r2SCAN predicts that the (11-20) Ta₁₅OsAg₁₆O₄₈ surface (R-3, No. 148) has a surface energy σ of 1.26 J/m2.